1. sodium fluorotitanate (space group P321), at a temperature of 300 K: r²SCAN median mean free path (MFP) of heat-conducting phonons 11 nm, median heat-carrier speed 2.1 km/s, κ-weighted median phonon relaxation time 5.4 ps
2. CoPt₈ (space group I4/mmm): r²SCAN min. optical phonon freq. at Γ (imag. as negative) 92.58 cm⁻¹
3. palladium, at a temperature of 300 K: r²SCAN (remark: metallic, and in good metals electrons carry most of the heat; the lattice part leaves out scattering by electrons, so may be too high) electronic thermal conductivity from the Wiedemann–Franz law at room temperature 77 W m⁻¹ K⁻¹, lattice thermal conductivity (kL) 14 W m⁻¹ K⁻¹, lattice thermal conductivity without isotope scattering 14 W m⁻¹ K⁻¹, phonon thermal conductivity κph in grains of size 100 nm 11 W m⁻¹ K⁻¹, thermal diffusivity α (lattice only) 5.1 mm²/s, isochoric heat capacity per unit volume 2.65 MJ/(m³ K), heat-capacity-weighted mean anharmonic linewidth relative to frequency (%) 1.4 [experiment: thermal conductivity 70 W/(m K) (fcc, 291 K)]
4. FeCoGa (space group P-3m1): r²SCAN modulus of rigidity (G) 48 GPa, elastic modulus 131 GPa